Calculated properties

r²SCAN gives HfCrRuAl [F-43m] (+2.4% biaxial strain in the (111) plane) a volume of 16 Å³/atom.
HSE06 predicts that lanthanum on the calcium site in Ca$_2$LaNbO$_6$ [#146] (Wyckoff position 3a (0, 0, 0)) has a transition level above valence band (+1/0) of 4.49 eV and a transition level below conduction band (+1/0) of 0.83 eV.
r²SCAN predicts that Mn$_4$Co$_3$Rh [#139] has a colour CIELAB (L*) of 76, a colour CIELAB (a*) of -2, a colour CIELAB (b*) of -6 and a colour CIELAB (C*) of 7.
r²SCAN+U+rVV10 predicts that CsTiI$_3$ [#15] has a mean on site force constant (Cs) of 13 N/m, a mean on site force constant (Ti) of 88 N/m and a mean on site force constant (I) of 49 N/m.
HSE06 + SOC gives TaS$_5$ [#11] a undoped conductivity over relaxation time (best conducting, 300 K) of 420 ×10¹⁸ per Ω m s, a undoped conductivity over relaxation time (best conducting, 600 K) of 410 ×10¹⁸ per Ω m s, a undoped conductivity over relaxation time (best conducting, 900 K) of 410 ×10¹⁸ per Ω m s, a undoped conductivity over relaxation time (second, 300 K) of 54 ×10¹⁸ per Ω m s, a undoped conductivity over relaxation time (second, 600 K) of 55 ×10¹⁸ per Ω m s and a undoped conductivity over relaxation time (second, 900 K) of 57 ×10¹⁸ per Ω m s.
r²SCAN predicts that SrLa$_{12}$Sn$_2$MoO$_{24}$ [#2] (remark: the magnetic order is undecided) has a net magnetic moment of 0.1 μB/atom.
HSE06 predicts that Cu$_3$ZnFe$_4$O$_{12}$ [#204] has a calculated band gap of 0.0 eV.
r²SCAN gives Y$_4$Ni$_2$InGe$_4$ [#12] a mean Bader basin volume (Y) of 15.9 Å³, a mean Bader basin volume (Ni) of 16.0 Å³, a mean Bader basin volume (In) of 28.6 Å³ and a mean Bader basin volume (Ge) of 23.5 Å³.